tetragonal Si2CGe (I-42d, tetragonal) / PET-OMat-S (machine-learned potential) / mean atomic volume 15 Å³ per atom
monoclinic Sr(SCN)2 (strontium thiocyanate) (C2/c, monoclinic), missing strontium atom (VSr) / r2SCAN with HSE06 band edges (remark: further charges may be stable) / (1-/2-) level relative to the valence band maximum 1.98 eV / (1-/2-) level's depth below the conduction band minimum 3.03 eV
hexagonal CaAl12O19 (calcium hexaaluminate) (P63/mmc, hexagonal) / r2SCAN + SOC / valence-band spin splitting 0.00 meV / valence-band spin-splitting coefficient α 0.00 eV Å / conduction-band spin splitting Δ_c 0.00 meV / spin-splitting parameter α of the conduction band 0.00 eV Å
orthorhombic Cd3BeO4 (Pmn21, orthorhombic), at T = 600 K / DFT-r2SCAN / 3rd-order/2nd-order force ratio in percent for thermal displacements with classical statistics 30 / Γ_4ph as a percentage of Γ_total for heat-carrying phonons 21 / coherence contribution to lattice thermal conductivity in percent 16